{"compound": "Na2RhO3", "space_group": "C2/m", "method": "DFT-r2SCAN", "Drude plasma energy ħΩ_p [eV]": 0.50, "RMS Fermi velocity [×10⁵ m/s]": 1.23, "figure of merit ρ_0λ [×10⁻¹⁶ Ω m²]": 284, "lowest plasma frequency ω_p [eV]": 0.18, "maximum plasma frequency [eV]": 0.60, "ρ_0λ along the best axis [×10⁻¹⁶ Ω m²]": 203}
{"compound": "PtAu2", "space_group": "P-3m1", "method": "DFT-HSE06", "calculated electronic band gap [eV]": 0.00}
{"compound": "Hf2TiSe4Te2", "space_group": "P3m1", "system": "+2.25% [11-20]/[0001] shear strain", "method": "r2SCAN+D3(BJ)", "minimum optical phonon frequency ω_min at the Γ point (imaginary modes negative) [1/cm]": 15.60}
{"compound": "Mg2ZnP2", "space_group": "P21/m", "method": "LAK", "average volume per atom [Å³/atom]": 19.1}